DFT (r2SCAN) gives W (space group Im3̄m) a conventional cell volume of 31.95 Å³ and a number of atoms in the cell of 2.